Simulation summary

Q: What does DFT (r2SCAN) give for CaSi deposited on Si (110), with interfacial Sc?
A: The interface energy E_int is 0.18 J m⁻².

Q: What does DFT (r2SCAN) give for TaNi3 deposited on diamond (100)?
A: The interface energy E_int is 3.51 J m⁻².

Q: What does DFT (r2SCAN) give for TiAl on β-Ga2O3(100)?
A: The interface energy E_int is -1.63 J m⁻².

Task: estimate the DFT (r2SCAN) result for ZrRu deposited on diamond (110).
Answer: interface energy E_int 3.53 J m⁻²

Q: What does DFT (r2SCAN) give for Cu on InGaAs2(110)?
A: The interface energy E_int is 1.08 J m⁻².

Task: estimate the DFT (r2SCAN) result for Ti5Si3 deposited on Si (100), with interfacial Li.
Answer: interface energy E_int 0.84 J m⁻²

Q: What does DFT (r2SCAN) give for ErSb deposited on GaAs (100)?
A: The interface energy E_int is 0.45 J m⁻².

Q: What does DFT (r2SCAN) give for Mo2N deposited on AlGaAs2 (001)?
A: The interface energy E_int is 1.02 J m⁻².

Task: estimate the DFT (r2SCAN) result for WB2 deposited on GaP (100).
Answer: interface energy E_int 1.79 J m⁻²

Q: What does DFT (r2SCAN) give for Hf5Si3 deposited on Si (110), with interfacial Cl?
A: The interface energy E_int is 0.82 J m⁻².

Task: estimate the DFT (r2SCAN) result for Mo2S3 deposited on SiGe (100).
Answer: interface energy E_int 0.50 J m⁻²

Task: estimate the DFT (r2SCAN) result for Y3Si5 deposited on Si (110), with interfacial As.
Answer: interface energy E_int 0.797 J m⁻²

Q: What does DFT (r2SCAN) give for Cr3Si deposited on AlN (000-1)?
A: The interface energy E_int is 2.98 J m⁻².

Task: estimate the DFT (r2SCAN) result for CuZn deposited on 3C-SiC (100).
Answer: interface energy E_int 1.66 J m⁻²

Q: What does DFT (r2SCAN) give for WP2 deposited on CdSe (000-1)?
A: The interface energy E_int is 1.44 J m⁻².

Task: estimate the DFT (r2SCAN) result for LaH2 deposited on AlGaN2 (000-1).
Answer: interface energy E_int 0.40 J m⁻²

Q: What does DFT (r2SCAN) give for PdGe deposited on AlAs (001)?
A: The interface energy E_int is 0.85 J m⁻².

Task: estimate the DFT (r2SCAN) result for Cr3Ga deposited on β-Ga2O3 (100).
Answer: interface energy E_int 2.23 J m⁻²

Task: estimate the DFT (r2SCAN) result for LaC2 deposited on CdS (0001).
Answer: interface energy E_int -2.97 J m⁻²

Q: What does DFT (r2SCAN) give for PtGe2 on InGaP2(001)?
A: The interface energy E_int is 0.69 J m⁻².

Task: estimate the DFT (r2SCAN) result for K deposited on BeTe (001).
Answer: interface energy E_int -1.79 J m⁻²

Q: What does DFT (r2SCAN) give for TaIr on InAs(001)?
A: The interface energy E_int is 1.08 J m⁻².

Task: estimate the DFT (r2SCAN) result for NiSi2 deposited on Si (111), with interfacial Li.
Answer: interface energy E_int 0.15 J m⁻²

Task: estimate the DFT (r2SCAN) result for Ta2C on Ge(111).
Answer: interface energy E_int 1.15 J m⁻²